Calculated properties

Compound	Symmetry	Theory	Result
orthorhombic In2Cd4CuNaS8	Amm2, No. 38	PBEsol	conventional cell volume 769.7 Å³; number of atoms in the cell 32
cubic TlPaO3 (thallium protactinium oxide)	Pm-3m, No. 221	r²SCAN	unit cell volume (5 atoms) 83.90 Å³
triclinic In23CdBeAg7As16Se16	P1, No. 1	HSEsol	volume of the unit cell (64 atoms) 1738 Å³; volume per atom 27.15 Å³
monoclinic Cu2GaAlS4 (copper gallium aluminum sulfide)	C2, No. 5	HSE06	unit-cell volume 300.4 Å³; number of atoms in the cell 16; volume per atom 18.77 Å³
CaCu5-type Cu5Y	P6/mmm, No. 191	MACE-MPA-0 (machine-learned potential)	unit cell volume (Z = 1) 90.98 Å³; volume per atom 15.16 Å³
cubic CoS (cobalt sulfide)	F-43m, No. 216	PBEsol	volume of the conventional unit cell (8 atoms) 116.8 Å³; volume per atom 14.60 Å³
tetragonal Ba2ZrHfO6 (barium zirconium hafnium oxide)	P4/mmm, No. 123	PBEsol	conventional cell volume 144.4 Å³; number of formula units Z 1
CuAu-type InCuSe2	-	r²SCAN	conventional cell volume (4 atoms) 98.39 Å³
tetragonal NiAu2Zn3 intermetallic	P4/mmm, No. 123	optB88-vdW	unit-cell volume 88.96 Å³; number of atoms in the cell 6; volume per atom 14.83 Å³
1T-SnSe2	P-3m1	LDA	unit-cell volume (Z = 1) 73.92 Å³
cubic NbRuFe4 intermetallic	F-43m, No. 216	PBEsol	cell volume V 287.8 Å³; number of formula units Z 4
cubic TiP (titanium phosphide)	Fm-3m, No. 225	TPSS	cell volume (Z = 4) 123.2 Å³; volume per atom 15.41 Å³